{"formula": "NbPt", "sg": "P4/mmm", "xc": "PBEsol+DMFT", "Sommerfeld constant [mJ/(mol K²)]": 3.184}